Crystal; Space group; System; Method; Remark; Result
Cu2O2Sr; I41/amd; Rb_Sr, 1 out of 6; r2SCAN+rVV10; -; "net spin moment of the cell 1 μB; largest spin moment on one atom 0.129 μB"
Cd2Se3Zn; P31m; As_Se (next to 3 Cd and 1 Zn), 1 out of 18; r2SCAN+D3(BJ)-ATM; -; "net spin moment of the cell 1 μB; largest spin moment on one atom 0.248 μB"
AlCoRhRu; P3m1; neutral Al_Rh, simulation box of 36 atoms; DFT-r2SCAN; doubtful; net spin moment of the cell 25.18 μB
silver carbonate; P21/m; Mo_Ag, 1 out of 12; DFT-r2SCAN; -; net spin moment of the cell 4.917 μB
CuB2SnO6; P-1; F substituting for O (site 1 of 3), 1 in 18; SOGGA11; -; "net spin moment of the cell 2 μB; largest spin moment on one atom 0.517 μB"
F6RuTl; R-3; Ti_Ru, 1 out of 4; PBEsol+SOC; -; "net spin moment of the cell 7.969 μB; largest spin moment on one atom 1.911 μB; largest orbital moment on one atom, in size 0.035 μB"
magnesium manganite; Fddd; Ti_Mn, 1 out of 8; DFT-PBEsol; -; "net spin moment of the cell 3 μB; largest spin moment on one atom 3.805 μB"
FeLiNbSn; F-43m; neutral Sn_Fe, simulation box of 32 atoms; DFT-PBEsol; doubtful: the moment doesn't fit the electron count, so bands are partly filled on this k-mesh; "net spin moment of the cell 1.629 μB; largest spin moment on one atom 0.147 μB"
Al3B2Fe5; P4/mbm; neutral V_Al (15-fold site), simulation box of 40 atoms; MS-PBEl; doubtful; net spin moment of the cell 25.07 μB
Ag3K3Sb2; R-3m; neutral V_Ag, simulation box of 32 atoms; DFT (LDA); doubtful; "net spin moment of the cell 0.000 μB; largest spin moment on one atom 0.000 μB"
O6Sc2TiV; R3; neutral Vac_Sc (site 2 of 2), simulation box of 40 atoms; DFT (LDA); not the ground state; "net spin moment of the cell 9 μB; largest spin moment on one atom 1.442 μB"
Cd4MnS4Se; I-4; P substituting for S, 25% P; DFT-r2SCAN; -; "net spin moment of the cell 4 μB; largest spin moment on one atom 3.918 μB"